DFT results

compound, space group, method, remark, calculated offset of the absorption onset above the band gap [eV], photon energy hν at the 10 per micron onset of direct absorption [eV], "linear absorption coefficient (direct transitions, 589 nm) [per μm]", theoretical maximum power conversion efficiency of a 0.5 μm thick solar cell from direct absorption [%]
wurtzite lanthanum nitride, -, r2SCAN shifted to the HSE06 gap, -, 0.49, 3.47, 0.00, 8.1
SrMgBiF, P4/nmm, r2SCAN shifted to the HSE06 gap + SOC, -, 0.73, 2.47, 4.2, 13.6
Ge(SH)2S, Imm2, r2SCAN+rVV10 shifted to the HSE06 gap, -, 0.40, 4.86, 0.00, 7.1
CsLiTlSb, R3m, r2SCAN shifted to the HSE06 gap + SOC, -, 0.31, 1.48, 25, 14.7
chalcopyrite copper aluminum diselenide, -, r2SCAN shifted to the HSE06 gap, -, 0.14, 3.60, 0.00, 13.6
CrV2(PO4)3, C2/c, r2SCAN+U shifted to the HSE06 gap, -, 0.05, 3.87, 0.00, 11.5
Li3Ni3MnO8, P-1, r2SCAN+U shifted to the HSE06 gap, -, 0.22, 3.13, 0.00, 15.5
ErYCBr2, P3m1, r2SCAN+rVV10 shifted to the HSE06 gap, 4f levels left out, 0.12, 1.69, 19, 27.3
LaYIrO6, P-31c, r2SCAN shifted to the HSE06 gap, -, 0.30, 2.28, 0.68, 18.1
Ba2GdAg5Se6, C2/m, r2SCAN+rVV10 shifted to the HSE06 gap, -, 0.32, 2.85, 0.29, 15.7
KInI2, P4/mmm, r2SCAN+rVV10 shifted to the HSE06 gap, -, 0.09, 2.77, 1.5, 21.3
LiNpNSe, R-3m, r2SCAN shifted to the HSE06 gap, -, 0.22, 2.24, 1.1, 20.6